DFT results

We ran r2SCAN with HSE06 band edges on a missing Ba atom in barium zirconium oxide [I4/mcm, No. 140] and found that its E(2+/1+) - E_VBM is 0.32 eV and its E_CBM - E(2+/1+) is 4.38 eV.

When a missing Tl atom in thallium bismuth ditelluride [R-3m, No. 166] is calculated with r2SCAN+rVV10 with HSE06 band edges, the E(0/1−) - E_VBM is 0.00 eV and the E_CBM - E(0/1−) is 0.67 eV.

We ran hybrid DFT (HSE06) on Si on Al's site in CuZn2AlSe4 [I-42m] (remark: further charges may be stable) and found that its E(1+/1−) - E_VBM is 2.12 eV and its E_CBM - E(1+/1−) is 0.11 eV.

We ran hybrid DFT (HSE06) on a C-for-O substitution in α-tristrontium phosphate (Wyckoff 6c, x = 0, y = 0, z = 0.33) (remark: further charges may be stable) and found that its E(1−/2−) - E_VBM is 4.69 eV and its E_CBM - E(1−/2−) is 2.75 eV.